Simulation summary

Cs3HBr2 in P-3m1 by r²SCAN+rVV10 -> hole mass (in the ab plane) 14 m_e
LiTlCl4 in C2/m, isolated sheet, 1L nanosheet by r²SCAN+D3(BJ) -> cleavage energy 0.19 J/m2
Al2Ge2O7 in C2/c, interstitial Al diffusion, ion charge: 3, path: the easiest by r²SCAN on a learned potential's paths -> migration barrier 0.91 eV
Ga4AlP4As in Imm2 by DFT (r2SCAN) -> static permittivity 11.3